DFT results

Ba2O6PrSb (space group Fm-3m), electrons as charge carriers
functional: r2SCAN + spin-orbit coupling
Seebeck coefficient at 600 K (doping 1e+18 per cm³): -519 μV/K
Seebeck coefficient at 600 K (doping 1e+19 per cm³): -329 μV/K
Seebeck coefficient at 600 K (doping 1e+20 per cm³): -190 μV/K
Seebeck coefficient at 600 K (doping 1e+21 per cm³): -91 μV/K